Simulation summary

tetragonal Sr2NiTaO6 [#87] was studied in r²SCAN+U, where its absolute value of the spin moment μS at the Ni site (SOC included) equals 1.05 μ_B.